First-principles data

[r2SCAN meta-GGA] intermetallic Ca₃Pd₃In [Cmcm, #63]: ΔE_hull = 22 meV atom⁻¹, cohesive energy = 3.71 eV per atom, D(EF) = 0.44 per eV per atom, Sommerfeld parameter γ from the bare DOS at EF = 7.21 mJ/(mol K²), theoretical density = 5.65 g/cm3
[r2SCAN+rVV10] As1 In2 Sb1 [P4̄m2, #115]: ΔE_hull = 23 meV atom⁻¹, cohesive energy = 3.05 eV per atom, D(EF) = 0.002 per eV per atom, Sommerfeld parameter γ from the bare DOS at EF = 0.016 mJ/(mol K²), theoretical density = 5.65 g/cm3, ΔEf with SOC = -0.260 eV per atom
[r2SCAN meta-GGA] Ni₉CuSb₂ (nickel copper antimonide) [P4/mmm, #123]: ΔE_hull = 36 meV atom⁻¹, cohesive energy = 4.29 eV per atom, D(EF) = 0.39 per eV per atom, Sommerfeld parameter γ from the bare DOS at EF = 10.9 mJ/(mol K²), theoretical density = 9.67 g/cm3, ΔEf with SOC = -0.047 eV per atom
[r2SCAN meta-GGA] intermetallic ScNi₄Cd [F4̄3m, #216]: ΔE_hull = 0.0 meV atom⁻¹, cohesive energy = 4.30 eV per atom, D(EF) = 0.62 per eV per atom, Sommerfeld parameter γ from the bare DOS at EF = 8.82 mJ/(mol K²), theoretical density = 8.23 g/cm3
[r2SCAN meta-GGA] Sr₂ScTiO₆ (strontium scandium titanium oxide) [C2/m, #12]: ΔE_hull = 60 meV atom⁻¹, cohesive energy = 6.19 eV per atom, D(EF) = 0.37 per eV per atom, Sommerfeld parameter γ from the bare DOS at EF = 8.8 mJ/(mol K²), theoretical density = 4.73 g/cm3
[r2SCAN+U] Ca₂CoZrO₆ (calcium cobalt zirconium oxide) [P2₁/c, #14]: CV at 50 K = 20 J/(mol K), CV at 100 K = 73 J/(mol K), CV at 200 K = 155 J/(mol K), CV at 298 K = 195 J/(mol K), CV at 600 K = 233 J/(mol K), CV at 1000 K = 243 J/(mol K)
[r2SCAN meta-GGA] intermetallic WNi₂Ir [Pmmn, #59]: ΔE_hull = 66 meV atom⁻¹, cohesive energy = 6.25 eV per atom, D(EF) = 0.75 per eV per atom, Sommerfeld parameter γ from the bare DOS at EF = 7.08 mJ/(mol K²), theoretical density = 16.18 g/cm3, ΔEf with SOC = -0.147 eV per atom
[r2SCAN+rVV10] P2 Sc1 Se6 [R3, #146]: ΔE_hull = 45 meV atom⁻¹, cohesive energy = 3.61 eV per atom, D(EF) = 0.64 per eV per atom, Sommerfeld parameter γ from the bare DOS at EF = 13.59 mJ/(mol K²), theoretical density = 4.14 g/cm3
[r2SCAN+rVV10] intermetallic Y₄Bi₃ [I4̄3d, #220]: ΔE_hull = 37 meV atom⁻¹, cohesive energy = 4.53 eV per atom, D(EF) = 0.30 per eV per atom, Sommerfeld parameter γ from the bare DOS at EF = 4.90 mJ/(mol K²), theoretical density = 7.95 g/cm3, ΔEf with SOC = -0.933 eV per atom
[r2SCAN meta-GGA] intermetallic Zr₂CoAl₃ [R3̄m, #166]: ΔE_hull = 16 meV atom⁻¹, cohesive energy = 5.03 eV per atom, D(EF) = 0.54 per eV per atom, Sommerfeld parameter γ from the bare DOS at EF = 7.68 mJ/(mol K²), theoretical density = 5.34 g/cm3
[r2SCAN meta-GGA] ScZr2AlC [P4/mmm]: ΔE_hull = 41 meV atom⁻¹, cohesive energy = 5.97 eV per atom, D(EF) = 0.43 per eV per atom, Sommerfeld parameter γ from the bare DOS at EF = 5.00 mJ/(mol K²), theoretical density = 4.84 g/cm3
[r2SCAN meta-GGA] Sc3Ir4Al8 [Fm-3m]: ΔE_hull = 0.0 meV atom⁻¹, cohesive energy = 5.60 eV per atom, D(EF) = 0.47 per eV per atom, Sommerfeld parameter γ from the bare DOS at EF = 16.7 mJ/(mol K²), theoretical density = 7.91 g/cm3, ΔEf with SOC = -0.979 eV per atom
[r2SCAN+rVV10] Ba2GeSb4S10 [P42/mbc]: phonon entropy Sph(50 K) = 90 J/(mol K), phonon entropy Sph(100 K) = 231 J/(mol K), phonon entropy Sph(200 K) = 450 J/(mol K), phonon entropy Sph(298 K) = 602 J/(mol K), phonon entropy Sph(600 K) = 886 J/(mol K), phonon entropy Sph(1000 K) = 1100 J/(mol K)
[r2SCAN, quasi-harmonic to first order, at constant pressure, with the electrons' part, if any] intermetallic Re₄Al₃ [I4/mmm, #139]: constant-pressure heat capacity Cp at room temperature computed with the r2SCAN functional = 158.2 J/(mol K)
[r2SCAN meta-GGA] intermetallic Mg₃NbIr₄ [P4/mmm, #123]: ΔE_hull = 0.0 meV atom⁻¹, cohesive energy = 5.57 eV per atom, D(EF) = 0.24 per eV per atom, Sommerfeld parameter γ from the bare DOS at EF = 4.48 mJ/(mol K²), theoretical density = 12.92 g/cm3, ΔEf with SOC = -0.546 eV per atom
[PBEsol+DMFT] intermetallic Fe₄CoGa₅ [P4/mmm, #123], +1% biaxial strain in the (001) plane: electronic heat capacity coefficient = 56.21 mJ/(mol K²)